Simulation summary

r2SCAN run on InGaS₃ (P6₁) finished: root-mean-square displacement of In along one axis at 298 K = 0.115 Å, root-mean-square displacement of Ga along one axis at 298 K = 0.109 Å, root-mean-square displacement of S along one axis at 298 K = 0.111 Å
r2SCAN run on Sr₂AgF₈ (Immm) finished: root-mean-square displacement of Ag along one axis at 298 K = 0.088 Å, root-mean-square displacement of Sr along one axis at 298 K = 0.095 Å, root-mean-square displacement of F along one axis at 298 K = 0.122 Å
r2SCAN run on Ba₉Ge₄O (I4/m) finished: root-mean-square displacement of Ba along one axis at 298 K = 0.150 Å, root-mean-square displacement of Ge along one axis at 298 K = 0.127 Å, root-mean-square displacement of O along one axis at 298 K = 0.121 Å
r2SCAN run on Sr₂BN₂F (Pnma) finished: root-mean-square displacement of Sr along one axis at 298 K = 0.095 Å, root-mean-square displacement of B along one axis at 298 K = 0.092 Å, root-mean-square displacement of N along one axis at 298 K = 0.111 Å, root-mean-square displacement of F along one axis at 298 K = 0.108 Å
r2SCAN run on clinoenstatite (MgSiO₃) finished: root-mean-square displacement of Mg along one axis at 298 K = 0.074 Å, root-mean-square displacement of Si along one axis at 298 K = 0.059 Å, root-mean-square displacement of O along one axis at 298 K = 0.074 Å
r2SCAN run on Li₂PbO₃ (C2/c) finished: root-mean-square displacement of Li along one axis at 298 K = 0.169 Å, root-mean-square displacement of Pb along one axis at 298 K = 0.073 Å, root-mean-square displacement of O along one axis at 298 K = 0.104 Å
r2SCAN run on YSc3(BO3)4 (P-1) finished: root-mean-square displacement of Y along one axis at 298 K = 0.074 Å, root-mean-square displacement of Sc along one axis at 298 K = 0.069 Å, root-mean-square displacement of B along one axis at 298 K = 0.071 Å, root-mean-square displacement of O along one axis at 298 K = 0.081 Å
r2SCAN+rVV10 run on Ca₂CuO₂Br₂ (I4/mmm) finished: root-mean-square displacement of Ca along one axis at 298 K = 0.096 Å, root-mean-square displacement of Cu along one axis at 298 K = 0.079 Å, root-mean-square displacement of O along one axis at 298 K = 0.097 Å, root-mean-square displacement of Br along one axis at 298 K = 0.108 Å
r2SCAN+rVV10 run on K₂Cd₂OSe₂ (C2/m) finished: root-mean-square displacement of K along one axis at 298 K = 0.145 Å, root-mean-square displacement of Cd along one axis at 298 K = 0.126 Å, root-mean-square displacement of O along one axis at 298 K = 0.144 Å, root-mean-square displacement of Se along one axis at 298 K = 0.123 Å
r2SCAN+U run on Co(VO)2(PO4)2 (P21/c) finished: root-mean-square displacement of Co along one axis at 298 K = 0.076 Å, root-mean-square displacement of V along one axis at 298 K = 0.065 Å, root-mean-square displacement of P along one axis at 298 K = 0.062 Å, root-mean-square displacement of O along one axis at 298 K = 0.087 Å
r2SCAN run on Ca₂CuF₆ (Cmce) finished: root-mean-square displacement of Ca along one axis at 298 K = 0.081 Å, root-mean-square displacement of Cu along one axis at 298 K = 0.088 Å, root-mean-square displacement of F along one axis at 298 K = 0.108 Å
r2SCAN+U run on weberite-type Ag₂ZnFeF₇ finished: root-mean-square displacement of Ag along one axis at 298 K = 0.147 Å, root-mean-square displacement of Zn along one axis at 298 K = 0.101 Å, root-mean-square displacement of Fe along one axis at 298 K = 0.086 Å, root-mean-square displacement of F along one axis at 298 K = 0.144 Å
r2SCAN+U run on Mg₁₄CoMnO₁₆ (P4/mmm) finished: root-mean-square displacement of Mg along one axis at 298 K = 0.064 Å, root-mean-square displacement of Co along one axis at 298 K = 0.060 Å, root-mean-square displacement of Mn along one axis at 298 K = 0.062 Å, root-mean-square displacement of O along one axis at 298 K = 0.064 Å
r2SCAN run on Ag₂Sc₂GeO₆ (C2/m) finished: root-mean-square displacement of Ag along one axis at 298 K = 0.119 Å, root-mean-square displacement of Sc along one axis at 298 K = 0.087 Å, root-mean-square displacement of Ge along one axis at 298 K = 0.071 Å, root-mean-square displacement of O along one axis at 298 K = 0.084 Å
r2SCAN run on YBiMg₂O₆ (R3) finished: root-mean-square displacement of Y along one axis at 298 K = 0.070 Å, root-mean-square displacement of Bi along one axis at 298 K = 0.057 Å, root-mean-square displacement of Mg along one axis at 298 K = 0.075 Å, root-mean-square displacement of O along one axis at 298 K = 0.078 Å
r2SCAN run on monoclinic Nb₆C₅ finished: root-mean-square displacement of Nb along one axis at 298 K = 0.050 Å, root-mean-square displacement of C along one axis at 298 K = 0.059 Å